Computed values

TaSn2S2Se4 [C2/m], sheet, 1 layer by DFT-LDA -> work function 5.52 eV
P41212 SiO2(100) on F-43m ZnSe(110) by r²SCAN+rVV10 -> smallest cross-interface atomic separation 1.84 angstrom
Ge$_{2}$Se$_{6}$Si [C2/c, #15] by r²SCAN+rVV10 and r²SCAN -> effective longitudinal optical phonon frequency 27 meV
Zr$_{2}$Se(010)/Zr$_{2}$N$_{2}$S(10$\bar{1}$0) junction by r²SCAN+rVV10 (remark: this method failed a lab check: work of separation) -> work of separation W$_{sep}$ 2.34 J m⁻²
Cu2 Gd1 O2 Pr1 S2 [P4mm] by r2SCAN meta-GGA -> ΔE to next VB (same spin) 0.00 eV
C$_{2}$H$_{7}$O$_{8}$P$_{2}$Yb [P$\bar{1}$, #2] by r²SCAN+rVV10 -> average Bader charge of Yb 2.29 e, average Bader charge of H 0.38 e, average Bader charge of C -0.37 e, average Bader charge of P 3.64 e, average Bader charge of O -1.44 e
AgBr$_{6}$Rb$_{2}$Tl$_{3}$ [C2/m, #12] by r²SCAN+rVV10 -> calculated minimum vertical band gap in the presence of SOC 2.70 eV
MoTaW$_{14}$ [Cmmm, #65] by r2SCAN meta-GGA -> ⟨V$_{Bader}$⟩(Ta) 13.8 Å³, ⟨V$_{Bader}$⟩(W) 16.2 Å³, ⟨V$_{Bader}$⟩(Mo) 15.0 Å³
F$_{2}$Fe$_{2}$OS$_{2}$Sr$_{2}$ [I4/mmm, #139] by r2SCAN meta-GGA -> absolute value of the nuclear quadrupole coupling constant of sulfur 4.98 MHz, highest pure quadrupole resonance frequency of sulfur 2.49 MHz, principal EFG component V$_{zz}$ at the F site 1.04 ×10²¹ V/m², quadrupole asymmetry parameter for fluorine 0.00
ordered Mg$_{0.25}$Cd$_{0.25}$Zn$_{0.5}$Te [I$\bar{4}$2m, #121], In on the Cd site by r²SCAN+rVV10 with HSE06 band edges -> unpaired-electron count n$_{unp}$ at a net charge of +1 0.00, unpaired-electron count n$_{unp}$ at a net charge of 0 1, unpaired-electron count n$_{unp}$ at a net charge of -1 0.00
Li$_{8}$O$_{6}$Rh [R$\bar{3}$, #148] by r²SCAN shifted to the HSE06 gap -> calculated offset of the absorption onset above the band gap 0.05 eV, direct absorption onset at α = 10 μm⁻¹ 1.96 eV, limiting efficiency of a 0.5-micrometre-thick solar cell based on the direct absorption spectrum 22.7 %
Al$_{3}$Ga$_{2}$Y$_{2}$ [C2/m, #12] by r2SCAN meta-GGA -> bulk resistivity times mean free path along the axis where the product is largest 30.2 ×10⁻¹⁶ Ω m²
LaFe2B6 [Immm] by r2SCAN meta-GGA -> ħω_p 1.92 eV, r.m.s. Fermi speed 2.13 ×10⁵ m/s, resistivity–mean free path product (ρλ) 32.0 ×10⁻¹⁶ Ω m², ħω_p,min 1.86 eV, maximum plasma energy ħω_p 1.96 eV, ρλ product along the best axis 31.1 ×10⁻¹⁶ Ω m²
a-Hf$_{22.2}$Mg$_{16.7}$O$_{61.1}$ by r²SCAN+rVV10 (remark: a learned potential made the glass) -> Cahill-Pohl lower limit to the thermal conductivity at 300 K 1.0 W m⁻¹ K⁻¹, high-temperature amorphous limit of thermal conductivity (Cahill–Pohl) 1.1 W m⁻¹ K⁻¹, longitudinal sound velocity 5.25 km/s, transverse sound speed c$_{T}$ 2.74 km/s
Hf$_{3}$MoV$_{8}$ [R3m, #160] by r2SCAN meta-GGA -> d$_{NN}$(V–V) 2.50 angstrom, closest Hf–V contact distance 2.91 angstrom, closest V–Mo contact distance 2.93 angstrom
stephanite (Ag$_{5}$S$_{4}$Sb) by r2SCAN meta-GGA -> electronic dielectric constant 8.71, ε$_{ion}$ 8.28, optical index n 2.95, optical birefringence 0.089, reflectivity below the band gap 0.244, electronic polarizability volume 36.5 Å³ per formula unit